According to B3LYP, Tb3Fe5O12 (space group Ia-3d) (remark: 4f moments left out) has a spin moment of Fe of 3.96 μB. According to PBEsol with its own U and V, inverse spinel magnesium ferrite (space group Imma) (on the r2SCAN+U structure) has a spin moment of Fe of 3.88 μB. In the lab, MgFe2O4 (spinel, Fd-3m) shows an ordered moment of 3.89 μB (for Fe, Fe3+ on tetrahedral A site, 14 mol% Mg on A sites, neutron diffraction).